Calculated properties

At the r2SCAN+rVV10 level, a (100)-oriented surface of CeTeCl in Pnma, no. 62 (Te-terminated, with Cl beneath) shows a filled surface states above valence top of 0.19 eV, an empty surface states below conduction bottom of 0.15 eV and a tensile surface stress averaged over directions of 1.6 N/m.

At the r2SCAN+U level, a (241)-oriented surface of Mg$_{3}$VO$_{4}$ in Cmmm, no. 65 (Mg$_{3}$VO$_{4}$-terminated, with Mg$_{3}$VO$_{4}$ beneath) shows a filled surface states above valence top of 0.38 eV, an empty surface states below conduction bottom of 1.45 eV and a tensile surface stress averaged over directions of 0.8 N/m.